Calculated properties

formula; symmetry; case; theory; remark; result; experimental value
CsNaThBr6; P-31c, trigonal; -; r²SCAN+rVV10; -; "in-plane (ab) hole effective mass 13 m₀; c-axis hole effective mass 12 m₀"; -
PtCoO2(01-12)/Ag2SiS3(001) interface; -; -; r²SCAN+rVV10; -; "shortest interfacial contact distance 2.35 Å; interfacial dipole energy 0.09 eV"; -
Sc8Sb; I4/mmm, tetragonal; -; r²SCAN; -; "3d-projected electron count per Sc site in the occupied bands 1.9; centre of gravity of the occupied Sc 3d states with respect to the Fermi energy -0.97 eV; 5s-projected electron count per Sb site in the occupied bands 1.6; centre of gravity of the occupied Sb 5s states with respect to the Fermi energy -10.24 eV; 5p-projected electron count per Sb site in the occupied bands 4.0; centre of gravity of the occupied Sb 5p states with respect to the Fermi energy -3.61 eV"; -
cotunnite-type calcium hydride; -; -; vdW-DF3-opt2; -; E_form -0.67 eV atom⁻¹; formation enthalpy = -192.5 kJ/mol (combustion or solution calorimetry)
Ca2ZrSi4O12; P2_1/m, monoclinic; -; r²SCAN+U, scaled to measurement; -; E_em(Mn²⁺) from r²SCAN+U 2.17 eV; -
ReTeS; F-43m, cubic; 600 K; r²SCAN; -; "50% quantile of the κ_L-weighted phonon frequency distribution for a 100 nm grain size 57 1/cm; 90% quantile of the κ_L-weighted phonon frequency distribution for a 100 nm grain size 112 1/cm"; -
CsEuBi; P4/nmm; -; r²SCAN+rVV10; -; bulk modulus 16 GPa; -
K2Mg2AsBi; P4mm; -; GGA-PBEsol; -; atomic volume 29.6 A^3/atom; -
Mg15Y; P-6m2, hexagonal; point defect Pb_Mg (site 1 of 5), 1 of 45 replaced; HSE; -; density of states within about 0.4 eV of the Fermi energy 0.412 states/eV per atom; -
LiTiTa3N5; Cmcm, orthorhombic; -; r²SCAN; -; net magnetization 0.00 μ_B/atom; -
MnPtZnGa; I-4m2; -; r²SCAN; -; DOS(E_F) (with SOC) 0.28 per eV per atom; -
rhombohedral bismuth triiodide; -; point defect Sn_Bi; HSE; -; "(0/+1) defect level above the top of the valence band 1.13 eV; (0/+1) defect level below the bottom of the conduction band 1.96 eV; (-1/0) defect level above the top of the valence band 1.22 eV; (-1/0) defect level below the bottom of the conduction band 1.86 eV"; -
Hf3GeO8; I-42m, tetragonal; point defect N_O, 8i site at (0.21, 0.21, 0.41); r²SCAN with HSE06 band edges; -; "(+2/+3) defect level above the top of the valence band 1.19 eV; (+2/+3) defect level below the bottom of the conduction band 5.19 eV; (-1/0) defect level above the top of the valence band 1.77 eV; (-1/0) defect level below the bottom of the conduction band 4.62 eV"; -
Zn(BH4)2; I4_122, tetragonal; -; r²SCAN; -; "energy above hull (E_hull) 6 meV/atom; cohesive energy (E_coh) 3.02 eV atom⁻¹; mass per unit volume 1.10 g/cm^3"; -
Ca3Y3AgS8; R-3m; -; r²SCAN shifted to the HSE06 gap; -; "computed excess of the optical onset over the energy gap 1.71 eV; energy at which direct absorption first reaches 10 per micrometre 3.36 eV; coefficient of direct absorption for 589 nm light 0.49 per μm; theoretical maximum power conversion efficiency of a 0.5 μm thick solar cell from direct absorption 9.9 %"; -
C14H10IN; Cc, monoclinic; -; HSE; -; "computed minimum direct band gap 4.22 eV; computed E_g^SOC 4.12 eV; computed lowest direct bandgap including spin-orbit interaction 4.20 eV"; -
C22H28N6O8Zn; P-1, triclinic; -; r²SCAN+rVV10; -; "2p-projected electron count per C site in the occupied bands 2.7; centroid of the occupied C 2p PDOS (E_VBM = 0) -4.84 eV; 2p-projected electron count per O site in the occupied bands 4.9; centroid of the occupied O 2p PDOS (E_VBM = 0) -3.29 eV"; -
TlCuO; P2_12_12_1, orthorhombic; -; r²SCAN+U; -; "shear modulus 8 GPa; Young's modulus 20 GPa"; -
TaSnS3Se; P3m1; P substituting for S (site 2 of 3), 1 in 12; r²SCAN-L; doubtful: it includes the strain energy of another functional's geometry; substitutional energy 1.87 eV; -
BaSrGaGe; Amm2, orthorhombic; -; r²SCAN; -; "principal component of the electric field gradient at the barium site 2.04 ×10²¹ V/m²; EFG asymmetry parameter η at the Ba site 0.37; Ba NQCC (absolute value) 11.6 MHz; highest Ba NQR frequency 5.95 MHz; principal component of the electric field gradient at the strontium site -3.22 ×10²¹ V/m²; EFG asymmetry parameter η at the Sr site 0.48"; -
BaDy2NiO5; Pnma, orthorhombic; -; r²SCAN+U; -; E_form -3.17 eV atom⁻¹; -
Sr2Ir3Ga9; C2/c, monoclinic; -; r²SCAN; -; worst-axis resistivity scaling figure of merit ρ_0 × λ 61.6 ×10⁻¹⁶ Ω m²; -
SrTb2S4; Pnma, orthorhombic; 600 K; r²SCAN; -; "third-order force as a percentage of the second-order force for classical thermal displacements 25; four-phonon share of heat-carrying phonon scattering in per cent 15; Wigner coherence term as a percentage of total κ_L 22"; -
Zn2Ti3O8; C2/m, monoclinic; -; r²SCAN; -; "C11 177 GPa; C12 85.1 GPa; C13 139 GPa; C22 340 GPa; C23 138 GPa; C33 243 GPa"; -